CoRuS₂ in P-4m2, tetragonal / r2SCAN+rVV10 / conventional cell volume (4 atoms) 67.24 Å³ / volume per atom 16.81 Å³
CdCu₂Zn₄ in I4/mmm, tetragonal / PET-OMAD-S (machine-learned potential) / unit cell volume 199.5 Å³ / number of formula units Z 2
LiMgSb in F-43m / HSE06+D3 / unit cell volume (Z = 4) 271.6 Å³
Ba₂TiSnO₆ in Fm-3m, cubic / DFT (PBEsol) / cell volume (Z = 4) 530.3 Å³
wurtzite InSb in P63mc / r2SCAN+rVV10 / unit cell volume (Z = 2) 138.6 Å³
YP₂ in P6/mmm, hexagonal / DFT (PBEsol) / unit cell volume (Z = 1) 54.30 Å³
Pd₂TiO₆ in C2/m, monoclinic / r2SCAN meta-GGA / unit cell volume (36 atoms) 528.5 Å³
EuWO4 in I41/a / HSE06 hybrid DFT / cell volume V (Z = 4) 355.4 Å³
LaSb2Te in Cmcm / r2SCAN meta-GGA / volume of the unit cell 513.9 Å³ / number of atoms in the cell 16
LiLa3 in Pm-3m / PET-OMAD-S (machine-learned potential) / volume of the unit cell 123.3 Å³ / number of formula units Z 1
PbGe₂Te₃ in Cm, monoclinic / rev-vdW-DF2 / unit cell volume (Z = 2) 382.6 Å³ / volume per atom 31.89 Å³
CdS in P4₂/mnm, tetragonal / r2SCAN meta-GGA / volume of the unit cell (8 atoms) 213.9 Å³ / volume per atom 26.74 Å³